Computed values

At the HSE06 with spin–orbit coupling level, electron transport in orthorhombic NaOH shows a Seebeck coefficient at 900 K (doping 1e+18 per cm³) of -550 μV/K, a Seebeck coefficient at 900 K (doping 1e+19 per cm³) of -353 μV/K and a Seebeck coefficient at 900 K (doping 1e+20 per cm³) of -168 μV/K.